Within DFT (r2SCAN), the (01-1) surface of triclinic In4Sn3O12 (P-1) is found to have a surface energy of 1.09 J/m². Within DFT (r2SCAN), the (0001) surface of hexagonal CoRuGa (P63/mmc) is found to have a surface energy of 1.24 J/m². Within PET-OMat-S (machine-learned potential), the (010) surface of orthorhombic Mn6Co5Ge (Cmmm) (film 6.0 angstroms in thickness) is found to have a surface energy of 2.36 J/m². Within DFT (r2SCAN), the (010) surface of orthorhombic FeB (Cmcm) is found to have a surface energy of 2.42 J/m². Within DFT (r2SCAN), the (104) surface of tetragonal Ba2CuF6 (I4/mmm) (terminated by 1.5 F (out of CuF6) over Ba, CuF4.5 (out of CuF6) and Ba) is found to have a surface energy of 0.53 J/m². Within DFT (r2SCAN), the (101) surface of orthorhombic Na2O2 (Cmce) is found to have a surface energy of 0.60 J/m². Within DFT (r2SCAN), the (010) surface of monoclinic Y2PdSi2 (C2/m) (terminated by Y2PdSi2 over Y2PdSi2) is found to have a surface energy of 1.69 J/m². The (111) surface of WAlB (Cmcm) was studied in DFT-PBEsol, where its surface energy equals 2.32 J/m². The (0001) surface of trigonal MgAl2Si2 (P-3m1) was studied in DFT (r2SCAN), where its surface energy equals 0.69 J/m². The (011) surface of orthorhombic YZn2 (Imma) was studied in DFT (r2SCAN), where its surface energy equals 1.08 J/m². The (101) surface of tetragonal Li3Be2(PO4)F4 (P-4) was studied in DFT (r2SCAN), where its surface energy equals 0.67 J/m². Within DFT (r2SCAN), the (10-17) surface of rhombohedral Cd3(CO3)2 (R-3c) (remark: perhaps lowered by a distortion) is found to have a surface energy of 0.17 J/m².